First-principles data

Zn₂InCr₃S₈ (space group R3̄m), at 600 K by r2SCAN → Λ_median of heat-carrying phonons 83 nm, median velocity of the phonons responsible for heat conduction 3.1 km s⁻¹, median phonon scattering time for heat-carrying modes 24 ps
C9H6IN (space group P21/c) by r2SCAN+rVV10 → C 2p orbital occupancy per atom 2.8, normalized first moment of the occupied C 2p projected density of states about the VBM -5.04 eV, H 1s orbital occupancy per atom 0.7, normalized first moment of the occupied H 1s projected density of states about the VBM -6.07 eV, N 2p orbital occupancy per atom 3.6, normalized first moment of the occupied N 2p projected density of states about the VBM -3.80 eV
Ca₆Ga₂O (space group P2₁/c) by r2SCAN → single-crystal elastic constant C46 -0.3 GPa
NH₄NiMoSe₄ (space group P1) by HSE06 → maximum magnitude of the atomic-sphere moment μ(Ni) 0.92 Bohr magnetons
MnFe₂Si (space group Fm3̄m), yttrium at the manganese position, 1 in 8 by SOGGA11 → electronic DOS in a window of about ±0.4 eV centered on the Fermi energy 0.851 states/eV per atom, spin polarization P close to the Fermi level 66.39 %, net spin magnetic moment per cell 20 Bohr magnetons, maximum local spin moment 2.632 Bohr magnetons
MgIn₂Bi₂ (space group Cm) by r2SCAN+rVV10 → ε_2 at 0.5 eV excluding the intraband (Drude) term 45, ε_2 at 0.75 eV excluding the intraband (Drude) term 37, ε_2 at 1 eV excluding the intraband (Drude) term 36, ε_2 at 1.25 eV excluding the intraband (Drude) term 46, ε_2 at 1.5 eV excluding the intraband (Drude) term 39, ε_2 at 2 eV excluding the intraband (Drude) term 34
MgMnCu₄Ga₂ (space group P4/mmm) by r2SCAN → DOS(E_F) 0.25 per eV per atom
ZrSnF₆ (space group P2/c) by HSE06 → calculated min. direct gap 5.04 eV, calculated SOC-corrected band gap 5.01 eV
SrSiF₆ (space group R3̄m), n-type carriers by r2SCAN + SOC → (S²σ/τ)_max at room temperature 3.0 ×10¹⁰ W/(m K² s), (S²σ/τ)_max at T = 600 K 8.3 ×10¹⁰ W/(m K² s), (S²σ/τ)_max at T = 900 K 15 ×10¹⁰ W/(m K² s)
TlNiRhCl₆ (space group P3̄1m) by r2SCAN+rVV10 → hole effective mass (harmonic mean over directions) 0.742 m_e, maximum local spin moment 1.559 Bohr magnetons
BaLa₂PtO₅ (space group P4/mbm), holes by HSE06 + SOC → S (600 K, doping 1e+18 cm⁻³) 768 μV/K, S (600 K, doping 1e+19 cm⁻³) 570 μV/K, S (600 K, doping 1e+20 cm⁻³) 373 μV/K, S (600 K, doping 1e+21 cm⁻³) 182 μV/K
InOF (space group Pbcm) by r2SCAN → splitting of the top two valence bands 0.00 eV